Calculated properties

1. Ba2GaLiS4 (P2_1/m): r2SCAN+rVV10 gravimetric heat capacity at constant volume (298 K) 0.381 kJ/(kg K)